monoclinic Mo4SSe3Te4 (space group Cm) / DFT-LDA / unit cell volume: 527.9 Å³ / number of formula units Z: 2 / volume per atom: 22.00 Å³
tetragonal GeMgS4Zn (space group I-4) / DFT (PBEsol) / unit cell volume (Z = 2): 296.9 Å³
tetragonal BKN2Na2 (space group I4/mmm) / PET-OMAD-S (machine-learned potential) / unit cell volume (Z = 2): 182.1 Å³ / volume per atom: 15.17 Å³
cubic K2NiF6 (potassium hexafluoronickelate(IV)) (space group Fm-3m) / PET-OMAD-S (machine-learned potential) / unit cell volume: 529.9 Å³ / number of formula units Z: 4
tetragonal BiNi2Y5 (space group I4/mcm) / r2SCAN meta-GGA / unit cell volume (32 atoms): 801.0 Å³ / volume per atom: 25.03 Å³
orthorhombic Al3Co4Y5 (space group Pmc2_1) / r2SCAN meta-GGA / unit cell volume: 472.6 Å³ / number of atoms in the cell: 24
orthorhombic Mg2O3Sr (space group Cmc2_1) / r2SCAN meta-GGA / unit cell volume (24 atoms): 342.7 Å³
orthorhombic C2In3K (space group Pmmm) / r2SCAN meta-GGA / unit cell volume (Z = 8): 1104 Å³
rhombohedral AsCuK2PRb3 (space group R3m) / r2SCAN meta-GGA / unit cell volume (hexagonal axes): 762.4 Å³ / number of atoms in the cell: 24
cubic MoW3 (space group Pm-3n) / DFT (PBEsol) / unit cell volume: 126.8 Å³ / number of atoms in the cell: 8
AlTaO4 (space group Pc) / DFT (PBEsol) / unit cell volume: 116.5 Å³ / number of formula units Z: 2
monoclinic Ca3V2O8 (calcium orthovanadate) (space group C2/m) / r2SCAN meta-GGA / unit cell volume: 337.8 Å³ / number of formula units Z: 2
tetragonal AlInSb2 (space group P-4m2) / DFT-LDA / unit cell volume: 122.4 Å³ / number of formula units Z: 1 / volume per atom: 30.61 Å³
Na2SnGeF6 (space group Pm) / rev-vdW-DF2 / unit cell volume (10 atoms): 163.8 Å³
orthorhombic CsHgSe (space group Cmcm) / DFT (PBEsol) / unit cell volume: 429.1 Å³ / number of atoms in the cell: 12 / volume per atom: 35.76 Å³
cubic KNbO6WZn (space group F-43m) / PET-OMat-S (machine-learned potential) / unit cell volume: 518.5 Å³ / number of formula units Z: 4 / volume per atom: 12.96 Å³
orthorhombic Ti2C (dititanium carbide) (space group Cmcm) / DFT (PBEsol) / unit cell volume: 153.9 Å³ / number of atoms in the cell: 12
monoclinic BiInNa2Se4 (space group P2/m) / DFT-LDA / unit cell volume (8 atoms): 195.6 Å³
Ga3AlSb4 (space group Cm) / DFT-LDA / unit cell volume: 446.7 Å³ / number of formula units Z: 2
tetragonal AlCl4In (space group I4_1/a) / r2SCAN meta-GGA / unit cell volume: 704.6 Å³ / number of formula units Z: 4
orthorhombic Ag6CaY5 (space group Cmmm) / r2SCAN meta-GGA / unit cell volume (24 atoms): 574.3 Å³ / volume per atom: 23.93 Å³
trigonal C2P2Ta3V (space group P-3m1) / HSE06 hybrid DFT / unit cell volume (16 atoms): 203.7 Å³
cubic BaZn (space group Pm-3m) / BLYP / unit cell volume: 70.53 Å³ / number of atoms in the cell: 2
RbNaCoMnSe3 (space group C2/m) / r2SCAN meta-GGA / unit cell volume (Z = 4): 779.8 Å³
BiGaCl6 (space group R-3) / SevenNet-0 (machine-learned potential) / unit cell volume (hexagonal axes): 654.7 Å³ / number of atoms in the cell: 24
Rb3Ce2NdS6 (space group C2/m) / r²SCAN+rVV10 / unit cell volume: 706.1 Å³ / number of atoms in the cell: 24 / volume per atom: 29.42 Å³
orthorhombic CdCl4Na2 (space group Cmmm) / SCAN+rVV10 / unit cell volume (Z = 2): 331.0 Å³
orthorhombic Ca3GeO (space group Imma) / r²SCAN0 / unit cell volume (Z = 4): 415.3 Å³
tetragonal GeHg2Te4 (space group I-42m) / r²SCAN+rVV10 / unit cell volume (14 atoms): 476.1 Å³
rhombohedral AsClTa (space group R3m) / rev-vdW-DF2 / unit cell volume (hexagonal axes): 179.1 Å³ / number of formula units Z: 3
orthorhombic FeLa4Sb2Se10 (space group Pbcm) / revPBE / unit cell volume (Z = 4): 1790 Å³
LaBiO2I2 (space group P4mm) / r²SCAN+D3(BJ) / unit cell volume: 152.8 Å³ / number of formula units Z: 1